With r2SCAN+rVV10, we obtain for CuRh2MgBa4 (P-6m2, no. 187) a cell volume V of 294.0 Å³ and a number of formula units Z of 1.